Computed values

When ordered ReS1.25Se0.75 in P3m1, No. 156 (keeping the W4S5Se3 lattice) is calculated with LDA, the DOS within ~0.4 eV of EF is 0.941 states/eV per atom, the max. atomic spin moment ms is 0.001 μ_B and the spin polarization near EF is 4.27 %. When Cr2NiB2 in Immm, No. 71 is calculated with r2SCAN, the DOS within ~0.4 eV of EF is 0.592 states/eV per atom.